Computed values

TaPd5Zn4 (P4/mmm), neutral Ta vacancy, 40-atom cell, from the pure elements by PET-MAD-S 1.6 (machine-learned potential) -> ΔE<sub>f</sub> 1.68 eV
In<sub>6</sub>Se<sub>7</sub> (P2<sub>1</sub>/m), neutral indium vacancy (VIn), in the indium-rich limit, 2e position at fractional coordinates 0.47, 0.25, 0.77 by r2SCAN+rVV10 -> ΔE<sub>f</sub> 0.75 eV
ZrSnS<sub>4</sub>, neutral tin-on-zirconium antisite defect (SnZr) in a sheet, pure-element reservoirs, 36-atom supercell by GGA-PBEsol -> ΔE<sub>f</sub> 3.70 eV
ZrPdZn11 (P-1), neutral Zn vacancy (next to 2 Pd and 8 Zn), 26-atom cell, from the pure elements by HSE (remark: doubtful: it includes the strain energy of another functional's geometry) -> ΔE<sub>f</sub> 0.95 eV
BaRuSbO<sub>6</sub> (P312), neutral interstitial copper atom (Cu<sub>i</sub>), pure-element reservoirs, 27-atom supercell by HSE (remark: doubtful: it includes the strain energy of another functional's geometry) -> ΔE<sub>f</sub> 0.14 eV
Ni2V8O15 (C2/c), neutral O vacancy, O-rich by r²SCAN -> ΔE<sub>f</sub> 4.92 eV
TaPtAl (F-43m), neutral platinum-on-tantalum antisite defect (PtTa), pure-element reservoirs, 24-atom supercell by LDA (remark: doubtful: it includes the strain energy of another functional's geometry) -> ΔE<sub>f</sub> 2.45 eV
VTiTaO<sub>6</sub> (P4<sub>2</sub>nm), neutral titanium-on-vanadium antisite defect (Ti<sub>V</sub>), pure-element reservoirs, 36-atom supercell by r2SCAN+D3(BJ) -> ΔE<sub>f</sub> -1.66 eV
Ca<sub>2</sub>Ag<sub>5</sub>Zn<sub>2</sub> (P4/mmm), neutral silver vacancy (VAg) (next to 2 Zn), pure-element reservoirs, 36-atom supercell by WC (remark: doubtful: it includes the strain energy of another functional's geometry) -> ΔE<sub>f</sub> 0.84 eV
La<sub>6</sub>Ge<sub>2</sub>AsTe<sub>3</sub> (P-1), neutral native germanium interstitial (Ge<sub>i</sub>), pure-element reservoirs, 36-atom supercell by GGA-PBEsol -> ΔE<sub>f</sub> 1.34 eV
Ca<sub>2</sub>Zn<sub>3</sub>Ga<sub>4</sub>Al (P-4m2), neutral native zinc interstitial (Zn<sub>i</sub>), pure-element reservoirs, 30-atom supercell by r2SCAN+SOC (remark: doubtful: it includes the strain energy of another functional's geometry) -> ΔE<sub>f</sub> 1.75 eV
W2Mo2S5Te3 (P3m1), neutral Te vacancy (site 2 of 3), 48-atom cell, from the pure elements by r2SCAN+rVV10 -> ΔE<sub>f</sub> 1.95 eV
Ti2AlN (P63/mmc), neutral Al vacancy, Al-rich by r²SCAN -> ΔE<sub>f</sub> 3.27 eV
InAu<sub>2</sub>Bi (Pmmn), neutral gold-on-bismuth antisite defect (AuBi), pure-element reservoirs, 32-atom supercell by MACE-MPA-0 (machine-learned potential) -> ΔE<sub>f</sub> 0.45 eV
La<sub>6</sub>Ir<sub>2</sub>PtNi (R3), neutral iridium vacancy (VIr) (next to 6 La and 1 Ni), pure-element reservoirs, 30-atom supercell by PET-OMAD-S (machine-learned potential) -> ΔE<sub>f</sub> 1.54 eV
HfZrTaS<sub>6</sub> (P312), neutral interstitial oxygen atom (O<sub>i</sub>), pure-element reservoirs, 27-atom supercell by GGA-PBEsol (remark: doubtful: it includes the strain energy of another functional's geometry) -> ΔE<sub>f</sub> -1.55 eV